{"formula": "CrV5", "sg": "Cmmm", "xc": "r²SCAN", "d ln μ/d ln V of the magnetic moment μ": 9.92, "bulk modulus (K) [GPa]": 157}
{"formula": "Br6MgSn", "sg": "R-3", "case": "+3% (0001) biaxial strain", "xc": "r²SCAN", "lowest optical-branch frequency at the BZ center (negative for an imaginary mode) [cm-1]": 53.91, "relative permittivity ε_r (electronic contribution, averaged over directions)": 4.360, "n_avg (long-wavelength limit, mean over directions)": 2.088}
{"formula": "K2NiF4-type HfO4Sr2", "case": "point defect Sr(i), defect formation energy minimized over growth conditions", "xc": "r2SCAN with HSE06 band edges", "remark": "further charges may be stable; The perfect crystal gains by a distortion that a defect or a carrier set off in another calculation, so it is probably unstable at 0 K, and these numbers are for the undistorted form", "formation energy (E_F = E_g/2) [eV]": 0.26}
{"formula": "SrCu(SeO4)2", "sg": "P-1", "xc": "r2SCAN+U", "magnetic moment [μB/atom]": 0.08}
{"formula": "Cr2Zr", "sg": "I41/amd", "experiment": "Cr2Zr (C15, Fd-3m): bulk modulus 162 GPa", "xc": "r²SCAN", "compression modulus [GPa]": 82}
{"formula": "MoN2Zn", "sg": "P63/mmc", "xc": "r²SCAN", "bulk/shear modulus ratio": 2.28, "longitudinal sound velocity [km/s]": 7.37, "transverse speed of sound [km/s]": 3.88, "Debye-averaged speed of sound [km/s]": 4.34, "T_Debye [K]": 604, "minimum lattice contribution to the thermal conductivity [W/(m K)]": 1.8}
{"formula": "AuCu2Sn", "sg": "Pmmn", "xc": "r²SCAN", "ΔH_f [eV atom⁻¹]": 0.01}
{"formula": "ScAgCd2", "sg": "Fm-3m", "xc": "WC", "ΔH_f [eV atom⁻¹]": -0.25}
{"formula": "As2PdSb", "sg": "C2/m", "case": "recoil-free γ-ray resonance absorption by antimony-121", "xc": "r²SCAN", "Sb Mössbauer shift δ (w.r.t. InSb) [mm/s]": -2.55, "signed quadrupole coupling constant (QCC) of Sb [mm/s]": -8.59, "V_zz at the Sb nucleus [×10²¹ V/m²]": 19.6, "EFG asymmetry (Sb)": 0.89}
{"formula": "YNbFe2", "sg": "P4/mmm", "xc": "r2SCAN + spin-orbit coupling", "yttrium orbital moment m_orb for S ∥ c [Bohr magnetons]": -0.003, "niobium orbital moment m_orb for S ∥ c [Bohr magnetons]": -0.009, "iron orbital moment m_orb for S ∥ c [Bohr magnetons]": 0.046, "m_orb(Y) for M ∥ b [Bohr magnetons]": -0.003, "m_orb(Nb) for M ∥ b [Bohr magnetons]": -0.014}
{"formula": "A15 SiV3", "xc": "r2SCAN + spin-orbit coupling", "spin magnetization [T]": 0.17}
{"formula": "Ag2O3", "sg": "Fdd2", "case": "point defect Vac(O), Wyckoff 16b, (x, y, z) = (0.02, 0.33, 0.12)", "xc": "r2SCAN with HSE06 band edges", "remark": "further charges may be stable", "no. of unpaired electrons for defect charge +2": 0.00, "no. of unpaired electrons for defect charge +1": 1}
{"formula": "BrHSr", "sg": "P4/nmm", "xc": "r²SCAN", "average vibrational frequency of the strontium atoms [cm-1]": 112, "average vibrational frequency of the hydrogen atoms [cm-1]": 846, "average vibrational frequency of the bromine atoms [cm-1]": 96}
{"formula": "NaV3(SO4)2(OH)6", "sg": "R-3m", "xc": "r2SCAN+U", "band gap pressure coefficient [meV/GPa]": -15.2, "theoretical band gap volume deformation potential [eV]": 0.86, "theoretical direct band gap deformation potential ∂E_g,dir/∂ln V [eV]": 0.86, "d ln μ/d ln V of the magnetic moment μ": 0.09, "bulk modulus (K) [GPa]": 56.6}
{"formula": "BaCuS3Sc", "sg": "Cmcm", "xc": "r²SCAN", "root mean square displacement (RMSD) of Ba along the crystallographic a axis at 298 K [Å]": 0.083, "rms vibrational amplitude of Ba in the b direction at 298 K [Å]": 0.095, "√⟨u_c²⟩ of Ba at 298 K [Å]": 0.119, "root mean square displacement (RMSD) of Cu along the crystallographic a axis at 298 K [Å]": 0.112, "rms vibrational amplitude of Cu in the b direction at 298 K [Å]": 0.106, "√⟨u_c²⟩ of Cu at 298 K [Å]": 0.100}
{"formula": "Cs4ZnBeSn2Te8", "sg": "Cc", "xc": "r²SCAN", "ΔH_f [eV atom⁻¹]": -0.80}
{"formula": "Nb3CTe3", "sg": "P21/m", "xc": "r²SCAN", "electron occupation of the 4d subshell per niobium atom": 4.2, "E_F-referenced center of mass of the occupied Nb 4d partial DOS [eV]": -3.04, "electron occupation of the 2p subshell per carbon atom": 3.2, "E_F-referenced center of mass of the occupied C 2p partial DOS [eV]": -4.56, "electron occupation of the 5s subshell per tellurium atom": 1.8, "E_F-referenced center of mass of the occupied Te 5s partial DOS [eV]": -11.66}
{"formula": "ordered In0.125Al0.875N(0 1 0) surface", "sg": "Cm", "xc": "r²SCAN", "E_surf [J/m²]": 2.97}
{"formula": "GeS2", "sg": "I-42d", "case": "+2% biaxial strain parallel to (100), zero out-of-plane strain", "xc": "DD-RSH-CAM", "theoretical E_g (direct) [eV]": 4.516}
{"formula": "NiGa5", "sg": "I4/mcm", "case": "(110) surface, ending in Ga over NiGa", "xc": "r²SCAN", "vacuum work function [eV]": 4.11}
{"formula": "Li5O5Ta", "sg": "C2/m", "case": "point defect Mo(Ta)", "xc": "r2SCAN, against HSE06's band edges", "position of the defect's donor level below E_CBM [eV]": 2.32, "acceptor ionisation energy (E_A − E_V) [eV]": 3.88, "deepest defect transition level, from the nearer of the VBM and CBM [eV]": 2.32, "defect PL peak position [eV]": 2.01, "classical carrier capture barrier ΔE_b [eV]": 0.98}
{"formula": "PdF4(010) (Fdd2) on Si3Ge(210) (P-4m2) [diamond structure (310)]", "xc": "r2SCAN+rVV10 with HSE06 band edges", "hole barrier from PdF4 into Si3Ge [eV]": -2.20, "electron barrier from Si3Ge into PdF4 [eV]": -0.07}
{"formula": "Cu4GeP3Sr2", "sg": "P-4m2", "case": "point defect As(P) (4-fold site), 1 of 12 replaced", "xc": "MS-B86bl", "density of states within about 0.4 eV of the Fermi energy [states/eV per atom]": 0.296}
{"formula": "PdSe", "sg": "P42/mbc", "case": "point defect P(Se), Wyckoff site 8g, x = 0.4, y = 0.9, z = 0.25, growth conditions minimizing the defect's E_form", "xc": "r2SCAN with HSE06 band edges", "remark": "further charges may be stable", "defect formation energy of the -1 charge state for E_F at the valence band edge [eV]": 1.50}
{"formula": "LaAlH6", "sg": "R-3m", "xc": "r²SCAN", "ΔH_f [eV atom⁻¹]": -0.43}
{"formula": "Ho2Ti2O7", "sg": "Fd-3m", "xc": "HSE", "atomic volume [Å³/atom]": 11.5}
{"formula": "Au3Ni", "sg": "P4/mmm", "xc": "PBEsol+DMFT", "largest long-lived d-shell local moment in the paramagnetic state [Bohr magnetons]": 0.370, "largest instantaneous d-electron local moment [Bohr magnetons]": 1.002, "quasiparticle mass enhancement": 1.998}
{"formula": "PdC10N2H10Cl6", "sg": "P-1", "xc": "HSE", "theoretical min. direct gap [eV]": 3.48, "bandgap calculated with spin–orbit coupling (SOC) [eV]": 3.36}
{"formula": "Cd2CuGaTe4", "sg": "I-42m", "xc": "r2SCAN+rVV10", "distance to the convex hull [meV/atom]": 24, "energy of cohesion [eV atom⁻¹]": 2.87, "ρ_calc [g/cm^3]": 5.90, "heat of formation with spin-orbit effects included [eV atom⁻¹]": -0.386}
{"formula": "ordered ZnTe0.5Se0.5", "sg": "P-4m2", "xc": "r²SCAN", "average total dielectric constant (electronic + ionic)": 10.0, "mean polar optical phonon energy [meV]": 28, "⟨ħω_ph⟩ [meV]": 18}
{"formula": "S3TaTl", "sg": "Pnma", "case": "point defect H(i)", "xc": "r2SCAN with HSE06 band edges", "(+/0) CTL below the CBM [eV]": 0.00}
{"formula": "NbSi2(10-10) (P6222) on top of Cu3VSe4(110) (P-43m)", "xc": "r2SCAN+rVV10", "shortest interatomic distance across the interface [Å]": 2.20, "dipole potential step across the interface [eV]": -0.88}